Computed values

YAg$_2$Zn$_2$ (I4/mmm) by LDA -> density of states within about 0.2 eV of the Fermi level 0.536 states/eV per atom
a-Al$_{0.63}$Mg$_{0.21}$Zr$_{0.16}$O$_x$ by r2SCAN+rVV10 (remark: a learned potential made the glass; this method failed its lab check; its conductivities tend to be low) -> Allen-Feldman thermal conductivity (100 K) 0.524 W/(m K), Allen-Feldman thermal conductivity (150 K) 0.819 W/(m K), Allen-Feldman thermal conductivity (200 K) 1.05 W/(m K), Allen-Feldman thermal conductivity (250 K) 1.21 W/(m K), Allen-Feldman thermal conductivity (400 K) 1.48 W/(m K), Allen-Feldman thermal conductivity (500 K) 1.57 W/(m K)
Cr3Ir5 (Amm2) by r²SCAN -> resistivity times mean free path along worst axis 11.9 ×10⁻¹⁶ Ω m², spin polarisation of current 16 %
YCrF$_6$ (R$\bar{3}$), same cell size and shape as BiCrF$_6$ by GGA-PBEsol -> lowest optical phonon at the zone centre (negative if imaginary) 84.32 cm⁻¹
ordered Mg$_{0.5}$Zn$_{1.5}$Ag (P6/mmm) by r²SCAN -> density of states within about 0.2 eV of the Fermi level 0.284 states/eV per atom, Drude plasma energy (mean over directions) 6.822 eV, Drude plasma energy (in the basal plane) 6.435 eV, Drude plasma energy (along c) 7.538 eV, resistivity times mean free path, ρλ (mean over directions) 11.47 10⁻¹⁶ Ω m², resistivity times mean free path, ρλ (in the basal plane) 12.17 10⁻¹⁶ Ω m²
La$_4$Pd$_3$Rh (P$\bar{1}$), P1-type order, 25% pairs of dissimilar atoms by r²SCAN -> volume 25 Å³/atom
Nd$_3$RuO$_7$ (Amm2) by HSE (remark: 4f levels left out) -> calculated band gap 2.5 eV
Ca3MgNb2O9 (P21/c) by HSE -> calculated least direct gap 5.02 eV, calculated band gap with spin-orbit coupling 4.99 eV
LaYRhIr (F-43m) by r²SCAN -> volume 21 Å³/atom
Lu$_2$V$_2$Si$_3$O$_{12}$ (I4$_1$/acd) by r2SCAN+U+rVV10 (remark: the magnetic order is undecided) -> net magnetic moment 0.0 μB/atom
ZrCuAg (P$\bar{6}$m2) by r²SCAN -> mean Bader basin volume (Zr) 15.2 Å³, mean Bader basin volume (Cu) 16.0 Å³, mean Bader basin volume (Ag) 19.5 Å³
Ag3F6I2Ir (C2/m, monoclinic) by r²SCAN -> sizes of spin moments (with spin-orbit coupling, Ir) 0.60 μB
Mn2In2O7 (Fd-3m) by r²SCAN -> volume 10 Å³/atom
Sr$_2$PdH$_4$ (I4/mmm) by rSCAN -> calculated smallest direct gap 1.442 eV
Cu2NpRuO8 (Cmmm) by r2SCAN+U -> formation energy -1.6 eV/atom
B$_6$P$_3$AsSb$_2$ (P3m1) by GGA-PBEsol -> volume 14 Å³/atom
BaY$_2$S$_4$ (Pnma), for T = 600 K by r2SCAN+rVV10 -> lattice thermal conductivity 1.8 W/(m K), isotopically pure lattice thermal conductivity 1.8 W/(m K), lattice thermal conductivity in 100 nm grains 1.4 W/(m K), lattice thermal diffusivity 1.1 mm²/s, isochoric heat capacity 1.59 MJ/(m³ K), heat capacity weighted anharmonic linewidth percent of frequency 3.3
TiMo$_7$ (P4/mmm) by HISS -> calculated band gap 0.0 eV
goethite (iron oxyhydroxide) (Pnma) by r2SCAN+U -> elastic constant (C11) 242 GPa, elastic constant (C12) 83.3 GPa, elastic constant (C13) 78.2 GPa, elastic constant (C22) 275 GPa, elastic constant (C23) 59.0 GPa, elastic constant (C33) 169 GPa
Bi$_2$FePd$_3$O$_8$ (P$\bar{1}$) by r2SCAN+U -> elastic constant (C45) 8.7 GPa, elastic constant (C46) 4.4 GPa, elastic constant (C56) 6.5 GPa
YO(OH) (P21/m), (10-1) surface, ending in H over O by r²SCAN -> calculated gap at face 4.64 eV
Ga3Al2P4As (R3m) by r²SCAN -> lattice constant a 3.892 Å, lattice constant c 47.66 Å, density 3.681 g/cm³, mean distance to the nearest neighbour 2.372 Å
AgH$_3$C$_5$O$_3$S (P$\bar{1}$) by r²SCAN -> mean Bader charge (Ag) 0.73 e, mean Bader charge (H) 0.11 e, mean Bader charge (C) -0.06 e, mean Bader charge (O) -1.39 e, mean Bader charge (S) 3.38 e
MgGeP$_2$(100) on MgGeAs$_2$(100), lattice match 3 by r2SCAN+rVV10 -> shortest distance across 2.42 Å